First-principles data

DFT (r2SCAN) predicts that Ti4ZnGeN2 (P-6m2) has an interband ε2 (3 eV) of 12 and an interband ε2 (5 eV) of 9.5.

DFT (r2SCAN) predicts that Sc₃MgAl₁₂ (P4/mmm) has a shear modulus of 64.5 GPa, a Young's modulus of 156 GPa, a Poisson ratio of 0.21, a density of 2.93 g/cm³, a hydrostatic bulk modulus of 88.9 GPa and a universal anisotropy index of 0.01.

DFT (r2SCAN) gives LaFeRhSi₂ (I4̄m2) a log moment slope with log volume of 3.31 and a hydrostatic bulk modulus of 108 GPa.

hybrid DFT (HSE06) predicts that TaWIr₃Co₃ (Amm2) has a net magnetic moment of 0.4 μB/atom.

r²SCAN+U gives NiSO₄ (Cmcm) a vibrational free energy (50 K) of 95 meV/atom, a vibrational free energy (100 K) of 94 meV/atom, a vibrational free energy (200 K) of 87 meV/atom, a vibrational free energy (298 K) of 74 meV/atom, a vibrational free energy (600 K) of 5 meV/atom and a vibrational free energy (1000 K) of -139 meV/atom.

hybrid DFT (HSE06) gives CoRuTe₄ (P2₁/c) a computed band gap of 0.0 eV.

DFT (r2SCAN) predicts that RbCa2Cl5 (Immm) (at 4.5 GPa) has a lowest optical phonon at the zone centre (negative if imaginary) of 76.64 cm⁻¹, a mean electronic relative permittivity of 2.950 and a long-wavelength refractive index (mean over directions) of 1.718.

r²SCAN with HSE06 band edges predicts that N on O's site in Bi12SiO20 (I23) (site 8c at 0.2 0.2 0.2, in the growth that favours it most) (remark: further charges may be stable) has a formation energy with Fermi level in mid gap of 2.68 eV.